Sr2LaTa3O11 [#71], La_Sr–Sr_La double antisite, charge: 0; r²SCAN; energy cost of swapping two nearby atoms: -0.23 eV